Calculated properties

r2SCAN+rVV10 gives C$_{14}$H$_{18}$Cl$_4$ (P2$_1$/c) a calculated band gap E$_g$ of 4.57 eV. DFT-r2SCAN predicts that Ba3Lu2O5Te (P4/mmm) has a calculated E$_g$^dir of 2.52 eV. DFT-r2SCAN gives La$_4$Co$_3$Ge$_8$ (Pmm2) a germanium 4s occupation number per atom of 1.4, a barycentre of the filled part of the Ge 4s band referenced to the Fermi energy of -8.51 eV, a germanium 4p occupation number per atom of 2.8 and a barycentre of the filled part of the Ge 4p band referenced to the Fermi energy of -2.78 eV. DFT-r2SCAN predicts that 2H-AgInO$_2$ has a modulus of rigidity (G) of 32.0 GPa, a Young modulus of 88.5 GPa, a Poisson's ratio of 0.38, a mass density of 7.17 g/cm³, a hydrostatic bulk modulus of 122 GPa and an A$_U$ of 6.0. r2SCAN+rVV10 predicts that Rb$_2$LiCaCl$_5$ (Cmc2$_1$) has an electron effective mass along a of 0.55 mₑ, an electron effective mass along c of 1.1 mₑ and an effective electron mass in the b direction of 17 mₑ. DFT-r2SCAN predicts that SrIr$_3$Ge$_2$ (P6/mmm) has a ħω_p (intraband, unscreened) of 5.71 eV, a lowest bare plasma energy over all polarisations of 3.16 eV, a lowest volume plasmon energy E$_p$ of 17.33 eV, a Q$_{LSP}$ (−ε′/ε″) at 633 nm of 0.32, a solar absorptance α$_s$ (opaque) of 37 % and a visible transmittance T$_{vis}$ at a film thickness of 10 nm of 30 %. r2SCAN+rVV10 gives GdBiO$_2$I$_2$ (P4mm) a NN Gd–O separation of 2.29 Å, a NN Bi–O separation of 2.33 Å, a NN Gd–I separation of 3.36 Å and a NN Bi–I separation of 3.38 Å. DFT-r2SCAN predicts that TiTaAl (Pnma) has a titanium 3d occupation number per atom of 2.9, a barycentre of the filled part of the Ti 3d band referenced to the Fermi energy of -1.35 eV, a tantalum 5d occupation number per atom of 4.2, a barycentre of the filled part of the Ta 5d band referenced to the Fermi energy of -1.70 eV, an aluminum 3p occupation number per atom of 2.4 and a barycentre of the filled part of the Al 3p band referenced to the Fermi energy of -2.57 eV. DFT-r2SCAN gives the (010) surface of BiMg2O2(PO4) (Cmcm) (ending in half a plane of O over BiMg2) an offset of the empty surface band minimum below the bulk CBM of 2.36 eV and a tensile surface stress τ averaged over in-plane directions of 0.0 N/m. DFT-r2SCAN predicts that Ti4RuS8 (C2/m) has a Ti 3d contribution to N(E$_F$) in states per eV per Ti atom of 0.92, a Ru 4d contribution to N(E$_F$) in states per eV per Ru atom of 0.62 and a S 3p contribution to N(E$_F$) in states per eV per S atom of 0.097. DFT-r2SCAN gives W$_5$ReC$_6$ (P$\bar{6}$2m) a magnetic moment per atom of 0.00 μB per atom. r2SCAN+U gives Ca$_2$Mn$_3$O$_8$ (C2/m) (temp. 300 K) a frequency at which the normalised accumulated lattice thermal conductivity for 100 nm crystallites reaches 50% of 119 cm-1 and a frequency at which the normalised accumulated lattice thermal conductivity for 100 nm crystallites reaches 90% of 276 cm-1. DFT-r2SCAN predicts that CaCuP$_2$O$_7$ (P2$_1$/c) has a calculated E$_g$^dir of 1.57 eV. r2SCAN+rVV10 gives the fluorite-type NiSi$_2$(110)/c-BN(100) interface, lattice match 2 a smallest cross-interface atomic separation of 1.79 Å and an interface dipole (ID) of 0.483 eV. DFT-PBEsol gives Hg5Mg2Te7 (R-3m) a volume per atom of 26.9 Å³ per atom. r2SCAN+rVV10 predicts that C24H24MnN2O8 (P-1) has an electron m* at 20° relative to [101] of 5.3 mₑ, an electron m* at 27° relative to [10$\bar{1}$] of 7.8 mₑ and an electron effective mass at 12° from the b axis of 18 mₑ.